Calculated properties

Formula & Space group & Method & First-step magnesium uptake by weight of starting material [%] \\
\hline
Y$_2$Ti$_2$Cu$_2$O & I4/mmm & DFT (r2SCAN) & 3.9 \\